trigonal Br2 F1 N3 Sr6 (P3̄m1, no. 164); r2SCAN shifted to the HSE06 gap; onset of direct absorption at 1 per μm: 2.85 eV; calculated onset above band gap: 0.16 eV; onset of direct absorption at 10 per μm: 3.31 eV; direct absorption at 589 nm: 0.00 per μm; efficiency of an ideal solar cell 0.5 μm thick by direct absorption: 6.0 %
orthorhombic C₈H₄BrNO₃ (Pna2₁, no. 33); r2SCAN+rVV10 shifted to the HSE06 gap; onset of direct absorption at 1 per μm: 3.58 eV; calculated onset above band gap: 0.00 eV; onset of direct absorption at 10 per μm: 3.61 eV; direct absorption at 589 nm: 0.00 per μm; efficiency of an ideal solar cell 0.5 μm thick by direct absorption: 1.0 %